Computed values

ordered GaP₀.₂₅As₀.₅Sb₀.₂₅ (P4̄m2) by DFT (r2SCAN) => electron effective mass 0.06 mₑ
Ti₄MgN₅ (I4/m) by DFT (r2SCAN) => shear modulus μ 204 GPa, Young's modulus 490 GPa
NaBa3RuO6 (R-3c) by DFT (r2SCAN) => hole effective mass in the ab plane 15 mₑ, c-axis hole effective mass 19 mₑ
4H-SiC (P63mc), P on C's site next to interstitial O by hybrid DFT (HSE06) (remark: shallow levels aren't counted) => lowest stable charge state q_min -1 e
FePtAu2 (P4mm) by DFT (r2SCAN) => Fe–Pt nearest-neighbor distance 2.62 Å, Fe–Au nearest-neighbor distance 2.75 Å, closest Au–Au contact distance 2.82 Å
V5Fe2Ru (Cmmm) by DFT-PBEsol => formation energy per atom -0.2 eV per atom
InYSe₃ (R3m) by r2SCAN+rVV10 => calculated minimum direct band gap 1.05 eV
MnMgRbCl₆ (C2) by r2SCAN+U+rVV10 => mean local plus induced spin moment per Mn atom 4 μ_B
Gd₅La₃O₁₂ (I2₁2₁2₁), (1 0 1) facet, O termination above GdO, La₂O₂, GdO, O and LaO₂, from the bulk band edges by DFT (r2SCAN) => conduction band minimum below the vacuum level 0.6 eV
V₂ZnCl₆ (C2/m) by hybrid DFT (HSE06) => calculated electronic band gap 3.9 eV
ScCdRbS₃ (P2₁/m) by r2SCAN+rVV10 => average partial charge on rubidium by Bader partitioning 0.83 e, average partial charge on cadmium by Bader partitioning 0.78 e, average partial charge on scandium by Bader partitioning 1.87 e, average partial charge on sulfur by Bader partitioning -1.16 e
AgBaP₃O₉ (P2₁2₁2₁) by DFT (r2SCAN) => phonon frequency ω of the mode with the highest Raman intensity 669 cm^-1, area percentage of the strongest Raman peak 22, Raman efficiency (strongest line) 53 ×10⁻⁹ per cm per sr, combined scattering efficiency of all Raman-active modes 240 ×10⁻⁹ per cm per sr, orientationally averaged clamped-ion permittivity 2.67
Y2Co(SO4)2(TeO3)2 (P-1) by r2SCAN+U shifted to the HSE06 gap => principal refractive index at 589 nm (axis inclined 30° to c) 1.79, refractive index for 589 nm light polarised at an angle of 55° to the b-axis 1.86, n(589 nm) at 23° from the a axis 1.88
Li2MnCl6 (P21/c) by r2SCAN+U shifted to the HSE06 gap => calculated onset–gap separation (E_onset − E_gap) 0.07 eV, direct optical absorption onset E_onset at 10 μm⁻¹ 2.46 eV, absorption coefficient at 589 nm from direct transitions 0.00 per μm, theoretical maximum power conversion efficiency of a 0.5 μm thick solar cell from direct absorption 17.8 %
Pt₆Pd₅Mg (Immm) by DFT (r2SCAN) => volume-normalized absorption cross section of a small nanosphere in water (400–700 nm) 13 μm²/μm³, volume-normalized absorption cross section of a small nanosphere in water (700–1350 nm) 2.5 μm²/μm³
WMgCl₆ (R3̄) by HSEsol (remark: doubtful: the run may have ended in a false, metastable or unconverged electronic or spin state) => lowest zone-centre optic mode frequency (negative when imaginary) -129.0 cm^-1
Al₃PAs₂ (I4̄m2) by DFT (LDA) => transverse wave speed cT in a polycrystalline solid 3.654 km/s, θD from elastic constants 434.8 K
Na4SbI (I41/amd) by r2SCAN+rVV10 => energy above the convex hull 54 meV/atom, E_coh per atom 2.27 eV per atom, ρ 2.79 g/cm³, formation energy with SOC -0.806 eV per atom
AcSF (P4/nmm), Fᵢ center by hybrid DFT (HSE06) => E(+1/-1) - E_VBM 1.62 eV, E_CBM - E(+1/-1) 1.30 eV
Ag₂RbBr₃ (Cmcm) by r2SCAN+rVV10 shifted to the HSE06 gap => static index of refraction (electronic only) 1.88, high-frequency dielectric constant ε∞ 3.54, optical constant n at 589 nm 1.94, long-wavelength birefringence 0.045, birefringence at 589 nm 0.050, Abbe value 19
TaTiS₃ (P2₁/m) by DFT (r2SCAN) => DOS(EF) 0.40 per eV per atom
BaAlBO₃F₂ (P6̄2c), V_F center by hybrid DFT (HSE06) (remark: further charges may be stable) => E(+1/0) - E_VBM 6.11 eV, E_CBM - E(+1/0) 2.19 eV, E(0/-1) - E_VBM 6.40 eV, E_CBM - E(0/-1) 1.90 eV
FrIBr2 (R-3m) by r2SCAN+rVV10 => calculated electronic band gap 2.1 eV
a-SnO₂–Ga₂O₃–ZnO (66.7 mol% SnO₂, 21.2 mol% Ga₂O₃, 12.1 mol% ZnO) by DFT (r2SCAN) (remark: a learned potential made the glass) => ε(0) 13.619